crystal; space group; system; observed; functional; remark; computed energy band gap [eV]
Ta2O5; Pmmn; -0.8% biaxial strain in the (100) plane; unstrained Ta2O5 (phase not stated): band gap = 4.0 eV; TASK; doubtful: the cell's symmetry or starting geometry may have kept it from a lower structure; 3.21
SrIr4SnP2; P4/mmm; -; -; HSE06; -; 0.00
CoSnF4; P-1, No. 2; -; -; HSE06; -; 4.41
La4PdAg3; Pmm2, No. 25; (001) biaxial strain, ε∥ = +1.5%, ε⊥ = 0; -; GGA-PBEsol; -; 0.00
C14H17N3O3; P-1, No. 2; -; -; HSE06; -; 2.42
HfZr5GaSb2; Amm2; -; -; HSE06; -; 0.00
PtTl2F6; P-3m1, No. 164; [1-100] axis strained uniaxially by +1.5%; -; HSE06; -; 3.86
BiSb3Se4Te2; Cm, No. 8; -; -; rVV10; -; 0.24